Ti2Mo2C3N (R-3m) | HSE06 | computed energy band gap 0.0 eV
Ag2CuSbTe4 (I-42m, #121), (101)-oriented surface | r²SCAN | surface energy per unit area 0.2 J m-2
Al4SiO8 (C2/m), Ti on Al's site, site 4i at 0.24 0 0.64, in the growth that favours it most | r2SCAN with HSE06 band edges | energy of formation for net charge +1 with the electron chemical potential at the VBM -2.74 eV | energy of formation for net charge -1 with the electron chemical potential at the VBM 6.88 eV
BaAgGa6 (P4/mmm, #123) | r2SCAN with the coupling to phonons | Sommerfeld coefficient γ (r2SCAN, SOC-corrected where applicable) 8.77 mJ/(mol K²)
La2Pd4Ge3As (P-4m2, #115) | r²SCAN | mean atomic volume 20 Å³/atom
Ba4P2S (I-42d, #122) | r2SCAN+rVV10 | ΔEf -1.6 eV per atom
Hf3Ni7As4 (C2/m) | r²SCAN | mean atomic volume 14 Å³/atom
Li3GdAs2 (P-3m1, #164) | HSE06 | computed energy band gap 0.6 eV